First-principles data

Calculations on nickeline (NiAs) [P63/mmc] ((11-20) plane strained biaxially by +1%) with DFT (LDA) yield a DOS within ~0.2 eV of EF of 0.549 states/eV per atom, a mean carrier speed at the Fermi energy of 5.724 10⁵ m/s, an E_strained − E_unstrained of 1.710 meV atom⁻¹ and a mean in-plane stress (negative in compression) of 1.931 GPa. Calculations on Nb3Sb [Pm-3n] with DFT-PBE (remark: doubtful) yield a DOS within ~0.2 eV of EF of 0.494 states/eV per atom. Calculations on a 2D sheet of TiSSe (bilayer, 0° twist, S atop Se) with rev-vdW-DF2 yield a DOS within ~0.2 eV of EF of 0.225 states/eV per atom and an interlayer binding energy Eb of the two sheets of 0.256 J/m2. With DFT-PBEsol, we obtain for L12 Pt3Sn [Pm-3m] (at 4 GPa) a DOS within ~0.2 eV of EF of 0.292 states/eV per atom, a mean carrier speed at the Fermi energy of 3.176 10⁵ m/s, an isotropically averaged Drude plasma energy of 2.420 eV and a mean ρ0 × λ over crystal directions of 29.69 10⁻¹⁶ Ω m². With DFT-r2SCAN, we obtain for TaNbN2 [Pmm2] a DOS within ~0.2 eV of EF of 0.039 states/eV per atom. Calculations on TaGe2 [P6222] with DFT-PBE yield a DOS within ~0.2 eV of EF of 0.371 states/eV per atom. Calculations on WRu2Al [Fm-3m] with DFT-PBEsol yield a DOS within ~0.2 eV of EF of 0.973 states/eV per atom, a mean carrier speed at the Fermi energy of 2.570 10⁵ m/s, a polycrystalline shear modulus in the Voigt-Reuss-Hill approximation of 57.62 GPa, a Hill-averaged Young's modulus of 161.7 GPa, a c11 of 298.9 GPa and a c12 of 267.6 GPa. Calculations on TaMoCAs [P3m1] with DFT-PBEsol yield a DOS within ~0.2 eV of EF of 0.383 states/eV per atom, a mean carrier speed at the Fermi energy of 3.119 10⁵ m/s, a polycrystalline shear modulus in the Voigt-Reuss-Hill approximation of 140.1 GPa, a Hill-averaged Young's modulus of 354.0 GPa, a c11 of 361.3 GPa and a c12 of 175.7 GPa. With DFT-PBEsol, we obtain for TiNbCo6 [P-6m2] a DOS within ~0.2 eV of EF of 1.124 states/eV per atom, a polycrystalline shear modulus in the Voigt-Reuss-Hill approximation of 123.1 GPa, a Hill-averaged Young's modulus of 317.4 GPa, a c11 of 413.9 GPa, a c12 of 180.9 GPa and a c13 of 145.9 GPa. Calculations on NbIr3 [Pm-3m] with DFT-PBEsol yield a DOS within ~0.2 eV of EF of 0.389 states/eV per atom, a mean carrier speed at the Fermi energy of 6.127 10⁵ m/s, a polycrystalline shear modulus in the Voigt-Reuss-Hill approximation of 221.8 GPa, a Hill-averaged Young's modulus of 548.2 GPa, a c11 of 566.6 GPa and a c12 of 235.6 GPa. Calculations on NbTaMo2 [Fm-3m] with DFT-r2SCAN yield a DOS within ~0.2 eV of EF of 0.580 states/eV per atom, an isotropically averaged Drude plasma energy of 8.093 eV and a mean ρ0 × λ over crystal directions of 6.778 10⁻¹⁶ Ω m². With DFT-PBEsol, we obtain for hexagonal WC [P-6m2] a DOS within ~0.2 eV of EF of 0.147 states/eV per atom, an isotropically averaged Drude plasma energy of 3.315 eV, a free-carrier plasma energy in the ab plane of 3.351 eV, a bare c-axis plasma frequency ωp,c of 3.241 eV, a mean ρ0 × λ over crystal directions of 24.80 10⁻¹⁶ Ω m² and a basal-plane resistivity scaling figure of merit (ρ0λ) of 23.51 10⁻¹⁶ Ω m². With DFT-PBE, we obtain for hexagonal MoP (under an applied pressure of 4 GPa) a DOS within ~0.2 eV of EF of 0.389 states/eV per atom, a mean carrier speed at the Fermi energy of 6.220 10⁵ m/s, an isotropically averaged Drude plasma energy of 5.494 eV, a free-carrier plasma energy in the ab plane of 5.186 eV, a bare c-axis plasma frequency ωp,c of 6.063 eV and a mean ρ0 × λ over crystal directions of 11.13 10⁻¹⁶ Ω m².